DFT results

crystal; space group; method; result
Re2PS4I2; P-1; vdW-DF-cx; "conventional cell volume 495.4 Å³; number of atoms in the cell 18; volume per atom 27.52 Å³"
monoclinic AuSn4P2; No. 12; DFT (PBEsol); "unit-cell volume 338.7 Å³; number of atoms in the cell 14"
tetragonal Ag4Zn; No. 139; DFT (r2SCAN); "cell volume 166.0 Å³; number of atoms in the cell 10"
tetragonal K5NBr2; No. 123; DFT (PBE); "unit-cell volume 277.6 Å³; number of formula units Z 1"